- Na2CrCl4 (P21/c): r2SCAN+U heat capacity at 50 K and constant volume 57.4 J/(mol K), heat capacity at 100 K and constant volume 116.9 J/(mol K), heat capacity at 200 K and constant volume 155.4 J/(mol K), heat capacity at 298 K and constant volume 165.2 J/(mol K), heat capacity at 600 K and constant volume 172.2 J/(mol K), heat capacity at 1000 K and constant volume 173.6 J/(mol K)
- Bi$_{2}$InS$_{4}$Cl (C2/m, #12): r2SCAN+rVV10 heat capacity at 50 K and constant volume 68.0 J/(mol K), heat capacity at 100 K and constant volume 126.4 J/(mol K), heat capacity at 200 K and constant volume 173.6 J/(mol K), heat capacity at 298 K and constant volume 186.4 J/(mol K), heat capacity at 600 K and constant volume 196.0 J/(mol K), heat capacity at 1000 K and constant volume 198.4 J/(mol K)
- NiSbF5 (P-1): r2SCAN+U heat capacity at 50 K and constant volume 35.0 J/(mol K), heat capacity at 100 K and constant volume 76.3 J/(mol K), heat capacity at 200 K and constant volume 128.1 J/(mol K), heat capacity at 298 K and constant volume 149.1 J/(mol K), heat capacity at 600 K and constant volume 167.3 J/(mol K), heat capacity at 1000 K and constant volume 172.2 J/(mol K)
- SrCoF$_{5}$ (C2/c, #15): r2SCAN+U heat capacity at 50 K and constant volume 37.1 J/(mol K), heat capacity at 100 K and constant volume 81.2 J/(mol K), heat capacity at 200 K and constant volume 130.2 J/(mol K), heat capacity at 298 K and constant volume 149.8 J/(mol K), heat capacity at 600 K and constant volume 167.3 J/(mol K), heat capacity at 1000 K and constant volume 172.2 J/(mol K)
- stannite Cu$_{2}$CdGeSe$_{4}$: DFT-r2SCAN heat capacity at 50 K and constant volume 76.0 J/(mol K), heat capacity at 100 K and constant volume 139.2 J/(mol K), heat capacity at 200 K and constant volume 180.0 J/(mol K), heat capacity at 298 K and constant volume 190.4 J/(mol K), heat capacity at 600 K and constant volume 196.8 J/(mol K), heat capacity at 1000 K and constant volume 198.4 J/(mol K)
- KCa(NH$_{2}$)$_{3}$ (P2$_{1}$/c, #14): DFT-r2SCAN heat capacity at 50 K and constant volume 34 J/(mol K), heat capacity at 100 K and constant volume 78 J/(mol K), heat capacity at 200 K and constant volume 136 J/(mol K), heat capacity at 298 K and constant volume 164 J/(mol K), heat capacity at 600 K and constant volume 199 J/(mol K), heat capacity at 1000 K and constant volume 221 J/(mol K)
- high-pressure orthorhombic FeP$_{4}$: DFT-r2SCAN heat capacity at 50 K and constant volume 5.0 J/(mol K), heat capacity at 100 K and constant volume 31.0 J/(mol K), heat capacity at 200 K and constant volume 78.5 J/(mol K), heat capacity at 298 K and constant volume 99.5 J/(mol K), heat capacity at 600 K and constant volume 117.5 J/(mol K), heat capacity at 1000 K and constant volume 122.0 J/(mol K)
- Ba$_{2}$Sr$_{2}$As$_{2}$O (I4/mmm, #139): r2SCAN+rVV10 heat capacity at 50 K and constant volume 80.5 J/(mol K), heat capacity at 100 K and constant volume 130.2 J/(mol K), heat capacity at 200 K and constant volume 158.9 J/(mol K), heat capacity at 298 K and constant volume 166.6 J/(mol K), heat capacity at 600 K and constant volume 172.2 J/(mol K), heat capacity at 1000 K and constant volume 173.6 J/(mol K)
- Na$_{3}$LiPb$_{2}$O$_{6}$ (C2/m, #12): DFT-r2SCAN heat capacity at 50 K and constant volume 42 J/(mol K), heat capacity at 100 K and constant volume 118 J/(mol K), heat capacity at 200 K and constant volume 212 J/(mol K), heat capacity at 298 K and constant volume 252 J/(mol K), heat capacity at 600 K and constant volume 286 J/(mol K), heat capacity at 1000 K and constant volume 294 J/(mol K)
- Cs$_{2}$KFe(CN)$_{6}$ (P2$_{1}$/c, #14): DFT-r2SCAN heat capacity at 50 K and constant volume 114 J/(mol K), heat capacity at 100 K and constant volume 181 J/(mol K), heat capacity at 200 K and constant volume 261 J/(mol K), heat capacity at 298 K and constant volume 301 J/(mol K), heat capacity at 600 K and constant volume 342 J/(mol K), heat capacity at 1000 K and constant volume 368 J/(mol K)
- Li$_{2}$Ag$_{3}$PuO$_{6}$ (C2/m, #12): DFT-r2SCAN heat capacity at 50 K and constant volume 61 J/(mol K), heat capacity at 100 K and constant volume 120 J/(mol K), heat capacity at 200 K and constant volume 204 J/(mol K), heat capacity at 298 K and constant volume 245 J/(mol K), heat capacity at 600 K and constant volume 283 J/(mol K), heat capacity at 1000 K and constant volume 293 J/(mol K)
- ThOS (P4/nmm, #129): DFT-r2SCAN heat capacity at 50 K and constant volume 14.1 J/(mol K), heat capacity at 100 K and constant volume 34.5 J/(mol K), heat capacity at 200 K and constant volume 56.7 J/(mol K), heat capacity at 298 K and constant volume 65.1 J/(mol K), heat capacity at 600 K and constant volume 72.3 J/(mol K), heat capacity at 1000 K and constant volume 73.8 J/(mol K) [observed: heat capacity = 67.25 J/(mol K) (PbFCl type, 298.15 K)]
- (NH$_{4}$)$_{2}$S$_{2}$O$_{8}$ (P2$_{1}$/c, #14): r2SCAN+rVV10 heat capacity at 50 K and constant volume 54 J/(mol K), heat capacity at 100 K and constant volume 118 J/(mol K), heat capacity at 200 K and constant volume 198 J/(mol K), heat capacity at 298 K and constant volume 246 J/(mol K), heat capacity at 600 K and constant volume 336 J/(mol K), heat capacity at 1000 K and constant volume 398 J/(mol K)
- AgCd$_{2}$AlTe$_{4}$ (I$\bar{4}$2m, #121): r2SCAN+rVV10 heat capacity at 50 K and constant volume 98.4 J/(mol K), heat capacity at 100 K and constant volume 151.2 J/(mol K), heat capacity at 200 K and constant volume 183.2 J/(mol K), heat capacity at 298 K and constant volume 192.0 J/(mol K), heat capacity at 600 K and constant volume 197.6 J/(mol K), heat capacity at 1000 K and constant volume 198.4 J/(mol K)
- CsLaS$_{2}$ (R$\bar{3}$m, #166): r2SCAN+rVV10 heat capacity at 50 K and constant volume 39.6 J/(mol K), heat capacity at 100 K and constant volume 70.4 J/(mol K), heat capacity at 200 K and constant volume 90.4 J/(mol K), heat capacity at 298 K and constant volume 95.2 J/(mol K), heat capacity at 600 K and constant volume 98.8 J/(mol K), heat capacity at 1000 K and constant volume 99.2 J/(mol K)
- Ag$_{2}$GaS$_{3}$ (Cc, #9): DFT-r2SCAN heat capacity at 50 K and constant volume 52.2 J/(mol K), heat capacity at 100 K and constant volume 89.4 J/(mol K), heat capacity at 200 K and constant volume 126.6 J/(mol K), heat capacity at 298 K and constant volume 138.0 J/(mol K), heat capacity at 600 K and constant volume 146.4 J/(mol K), heat capacity at 1000 K and constant volume 148.8 J/(mol K)
- zircon-type SmVO$_{4}$: DFT-r2SCAN heat capacity at 50 K and constant volume 18.6 J/(mol K), heat capacity at 100 K and constant volume 51.6 J/(mol K), heat capacity at 200 K and constant volume 91.2 J/(mol K), heat capacity at 298 K and constant volume 111.6 J/(mol K), heat capacity at 600 K and constant volume 136.2 J/(mol K), heat capacity at 1000 K and constant volume 144.0 J/(mol K)
- BaGaAlSe4 (P4/nbm): r2SCAN+rVV10 heat capacity at 50 K and constant volume 65.1 J/(mol K), heat capacity at 100 K and constant volume 114.8 J/(mol K), heat capacity at 200 K and constant volume 151.9 J/(mol K), heat capacity at 298 K and constant volume 163.1 J/(mol K), heat capacity at 600 K and constant volume 171.5 J/(mol K), heat capacity at 1000 K and constant volume 173.6 J/(mol K)
- V2O5 (Cc): DFT-r2SCAN heat capacity at 50 K and constant volume 21.7 J/(mol K), heat capacity at 100 K and constant volume 53.9 J/(mol K), heat capacity at 200 K and constant volume 100.1 J/(mol K), heat capacity at 298 K and constant volume 125.3 J/(mol K), heat capacity at 600 K and constant volume 156.8 J/(mol K), heat capacity at 1000 K and constant volume 167.3 J/(mol K) [observed: V2O5 (Pmmn): heat capacity = 130.6 J/(mol K) (298.15 K)]
- AgCu$_{2}$PdF$_{8}$ (C2/m, #12): DFT-r2SCAN heat capacity at 50 K and constant volume 65 J/(mol K), heat capacity at 100 K and constant volume 146 J/(mol K), heat capacity at 200 K and constant volume 232 J/(mol K), heat capacity at 298 K and constant volume 264 J/(mol K), heat capacity at 600 K and constant volume 289 J/(mol K), heat capacity at 1000 K and constant volume 295 J/(mol K)
- ScZr$_{6}$N$_{8}$ (Fm$\bar{3}$m, #225): DFT-r2SCAN heat capacity at 50 K and constant volume 30 J/(mol K), heat capacity at 100 K and constant volume 100 J/(mol K), heat capacity at 200 K and constant volume 224 J/(mol K), heat capacity at 298 K and constant volume 288 J/(mol K), heat capacity at 600 K and constant volume 350 J/(mol K), heat capacity at 1000 K and constant volume 364 J/(mol K)
- Ca$_{2}$ZnAsN (P2$_{1}$/m, #11): DFT-r2SCAN heat capacity at 50 K and constant volume 27.0 J/(mol K), heat capacity at 100 K and constant volume 66.0 J/(mol K), heat capacity at 200 K and constant volume 100.0 J/(mol K), heat capacity at 298 K and constant volume 111.5 J/(mol K), heat capacity at 600 K and constant volume 121.0 J/(mol K), heat capacity at 1000 K and constant volume 123.5 J/(mol K)
- orthorhombic Y$_{2}$W$_{3}$O$_{12}$ (Pbcn, #60): DFT-r2SCAN heat capacity at 50 K and constant volume 92 J/(mol K), heat capacity at 100 K and constant volume 177 J/(mol K), heat capacity at 200 K and constant volume 272 J/(mol K), heat capacity at 298 K and constant volume 320 J/(mol K), heat capacity at 600 K and constant volume 384 J/(mol K), heat capacity at 1000 K and constant volume 408 J/(mol K)
- ZnP2O6 (Cc): DFT-r2SCAN heat capacity at 50 K and constant volume 30.6 J/(mol K), heat capacity at 100 K and constant volume 63.9 J/(mol K), heat capacity at 200 K and constant volume 111.6 J/(mol K), heat capacity at 298 K and constant volume 142.2 J/(mol K), heat capacity at 600 K and constant volume 189.9 J/(mol K), heat capacity at 1000 K and constant volume 209.7 J/(mol K)